Computed values

At the r2SCAN level, monoclinic K5Bi2F12 in C2/m shows a net magnetic moment of 0.85 μB per formula unit.
At the HSE06 level, orthorhombic Ca2OSe in Pmmn shows a total spin moment of 0.00 μB/formula unit.
At the MGGAC level, SrFeRuO6 in P312 (remark: other calculations of this phase find no net moment) shows a total spin moment per formula unit of 5.95 μB.
At the r2SCAN level, RbAuO in I4/mmm shows a total magnetic moment of 0.00 μB per formula unit.
According to r²SCAN+rVV10, P4S5 in P21 has a magnetic moment of 0.00 μB per formula unit.
At the r²SCAN+rVV10 level, hexagonal Ti2Nb7WSe16 in P-6m2 (remark: the magnetic order is undecided) shows a magnetic moment of 1.59 μB/formula unit.
According to r2SCAN, cubic Fe21Al2B6 in Fm-3m has a magnetic moment per formula unit of 49.93 μB.
At the HSE06 level, monoclinic Ca2TaMoO6 in P21/c shows a total magnetic moment per formula unit of 0.00 μB.
According to PBE0, rhombohedral ZnPd3O7 in R-3 has a magnetic moment per formula unit of 0.00 μB.
According to LDA, hexagonal MoAu5 in P-62m (remark: another spin order may be lower) has a magnetic moment per formula unit of 0.71 μB.
At the HSE06+D3 level, hexagonal WMo3Se8 in P-6m2 shows a total spin moment of 0.00 μB/formula unit.
At the PBE level, CdSeO3 in Pnma shows a total spin moment of 0.00 μB per formula unit.
According to r2SCAN, trigonal Ta7V12WS38 in P3 (remark: the magnetic order is undecided) has a total spin moment of 23.39 μB per formula unit.
According to PBEsol, monoclinic CoPt3Mn4 in C2/m (remark: not the ground state) has a total magnetic moment of 15.86 μB/formula unit.
According to r²SCAN+rVV10, hexagonal GaSiAsSe in P63mc has a net moment of 0.00 μB/formula unit.
According to r2SCAN, AcC6 in P6/mmm has a total spin moment of 0.00 μB/formula unit.